[Boltzmann equation in r2SCAN] orthorhombic ZnSiN₂: wave-like tunneling fraction of the lattice thermal conductivity at 300 K from the Boltzmann transport equation with r2SCAN = 0.41 %, ratio of κ_L in the most conductive direction to that in the least conductive at 300 K (Boltzmann transport, r²SCAN) = 1.19, lattice thermal conductivity along the least conductive direction at 300 K (r2SCAN) = 50.73 W m-1 K-1, mean relative spectral width of the phonon modes at 300 K from Boltzmann transport theory at the r²SCAN level = 0.75 %, κ_l,avg (300 K, phonon BTE, r2SCAN) = 54.38 W m-1 K-1
[HISS] ordered AlP₀.₆As₀.₄ (010) surface [Cm], 3.9 Å film (remark: doubtful: it includes the strain energy of another functional's geometry): surface formation energy = 0.79 J m⁻²
[r2SCAN with spin–orbit coupling] NaCuO₂ [C2/m] (remark: The undoped crystal's own electrons and holes change the coefficient by 10 μV/K or more up to 10¹⁸ per cm³ at 600 K and up to 10¹⁹ at 900 K, and the second set's often at heavier doping and lower temperature too. Those values, of which some even have their sign reversed, hang on the gap, and on giving electrons and holes the same relaxation time. r2SCAN usually makes a gap too narrow. HSE06 gives these bands a gap of 2.52 eV): relaxation-time-normalized electrical conductivity of the undoped crystal along its most conductive axis at 600 K = 0.0096 ×10¹⁸ per Ω m s, relaxation-time-normalized electrical conductivity of the undoped crystal along its most conductive axis at 900 K = 0.30 ×10¹⁸ per Ω m s, intrinsic conductivity per relaxation time σ/τ at 600 K along the second most conductive axis = 0.0043 ×10¹⁸ per Ω m s, intrinsic conductivity per relaxation time σ/τ at 900 K along the second most conductive axis = 0.12 ×10¹⁸ per Ω m s, smallest principal value of intrinsic σ/τ at 600 K = 0.0014 ×10¹⁸ per Ω m s, smallest principal value of intrinsic σ/τ at 900 K = 0.037 ×10¹⁸ per Ω m s
[r²SCAN] alpha-TeO2 [P41212]: mean linear expansion coefficient α at 100 K = 9.9 ppm/°C, mean linear expansion coefficient α at 200 K = 14.1 ppm/°C, mean linear expansion coefficient α at 300 K = 15.4 ppm/°C, mean linear expansion coefficient α at 400 K = 15.9 ppm/°C, mean linear expansion coefficient α at 500 K = 16.2 ppm/°C, mean linear expansion coefficient α at 700 K = 16.4 ppm/°C [expt.: linear thermal expansion coefficient 15 10⁻⁶/K (tetragonal, single crystal, along a)]
[r²SCAN] CdMnPa₂O₈ [C2]: effective mass m_n* for electrons 2° away from the a axis = 4.0 m_e, conduction-band effective mass along b = 5.2 m_e, electron effective mass at 2° from c* = 48 m_e
[r²SCAN] Mg₁₄ZnAl [P4/mmm]: volume-normalised absorption cross-section of a small spherical particle in water over 400–700 nm = 4.6 μm²/μm³, volume-normalised absorption cross-section of a small spherical particle in water over 700–1350 nm = 1.1 μm²/μm³
[r²SCAN] La₃Ni₂Al₇ [R3̄m]: volume-normalised absorption cross-section of a small spherical particle in water over 400–700 nm = 13 μm²/μm³, volume-normalised absorption cross-section of a small spherical particle in water over 700–1350 nm = 4.8 μm²/μm³
[r2SCAN+rVV10 with HSE06 band edges] Fd-3m La2Hf2O7(110) on I-42d CuInS2(110): band offset VBM(La₂Hf₂O₇) − VBM(CuInS₂) = -2.70 eV, band offset CBM(La₂Hf₂O₇) − CBM(CuInS₂) = 2.02 eV
[r2SCAN+U shifted to the HSE06 gap] ZnFeO(AsO₄) [P2₁2₁2₁]: photon energy at which the direct absorption coefficient reaches 1 μm⁻¹ = 3.60 eV, calculated absorption edge offset above E_g = 0.02 eV, photon energy at which the direct absorption coefficient reaches 10 μm⁻¹ = 3.78 eV, direct contribution to the absorption coefficient at 589 nm = 0.00 per μm, η_max of an ideal 0.5 μm thick solar cell (direct transitions only) = 0.8 %
[r2SCAN+U] Cs₂NaVF₆ [C2/m]: vibrational contribution to the free energy at 50 K = 40 meV/atom, vibrational contribution to the free energy at 100 K = 36 meV/atom, vibrational contribution to the free energy at 200 K = 18 meV/atom, vibrational contribution to the free energy at 298 K = -10 meV/atom, vibrational contribution to the free energy at 600 K = -136 meV/atom, vibrational contribution to the free energy at 1000 K = -361 meV/atom
[r²SCAN] Cd₃Sn₄S₃Se₄ [R3m]: calculated energy band gap = 0.15 eV
[HSE] PbRe₂O₈ [P31m]: calculated smallest direct gap = 5.05 eV, calculated energy gap including spin-orbit interaction = 4.76 eV, calculated SOC-corrected minimum direct gap = 4.76 eV
[r²SCAN] Ta3MoGa2C2 [P3m1]: occupation n_5d per Ta atom = 3.9, centre of gravity of the occupied Ta 5d states with respect to the Fermi energy = -3.76 eV, occupation n_4d per Mo atom = 5.2, centre of gravity of the occupied Mo 4d states with respect to the Fermi energy = -3.58 eV, occupation n_4s per Ga atom = 1.1, centre of gravity of the occupied Ga 4s states with respect to the Fermi energy = -6.98 eV
[Slack's formula on r2SCAN's elastic constants] La₄O₄S₃ [Amm2]: phonon thermal conductivity at T = 300 K (Slack model) = 3.7 W m-1 K-1
[r²SCAN] Ba2RhVO6 [Fm-3m] (remark: without LO-TO splitting): highest phonon wavenumber at q = 0 (without LO–TO splitting) = 708 1/cm
[GGA-PBEsol] ScSi₂ [Cmcm]: DOS within ~0.2 eV of E_F = 0.369 states/eV per atom
[r²SCAN] Mo₄SnGeC₂ [P6̄m2]: volume = 14.0 Å3/atom
[r²SCAN] EuNiGe₃ [I4mm]: ρλ along the worst axis = 33.7 ×10⁻¹⁶ Ω m²
[r²SCAN] Cr₅Si₃ (101) surface [I4/mcm]: surface formation energy = 1.87 J m⁻²
[r²SCAN] Nb₂CBi₂ [P3̄m1]: modulus of elasticity in shear = 24 GPa, Young's modulus of elasticity = 59 GPa
[r²SCAN] La₄Mg₃Fe [P4/mmm]: electric field gradient (EFG) V_zz at iron nuclei = 7.29 ×10²¹ V/m², EFG asymmetry (Fe) = 0.00
[r2SCAN+rVV10] ZnGeSe2 [P3m1]: electron effective mass m_n* (density of states) = 0.53 m_e, effective DOS N_c (T = 300 K) = 9.8e+18 cm⁻³, spacing of the two lowest CBs = 1.25 eV, valence-band hole effective mass = 0.62 m_e, valence band DOS mass = 2.8 m_e, hole effective density of states (Nv) at 300 K = 1.2e+20 cm⁻³
[r2SCAN and r2SCAN+rVV10] ordered ZrSe₁.₅S₁.₅ [Pm]: largest component of the Pockels tensor = 3.53 pm/V, maximum electro-optic figure of merit n³r = 84.4 pm/V, highest n³r normalized by the relative permittivity in the field direction = 8.77 pm/V
[r2SCAN+rVV10] C₂₀H₁₀F₈O₄ [P1̄]: calculated smallest direct gap = 2.68 eV